compound & symmetry & functional & remark & ΔEf [eV atom⁻¹] \\
\hline
Mo4GaGeC2 & P-6m2 & rSCAN & doubtful: it includes the strain energy of another functional's geometry & -0.16 \\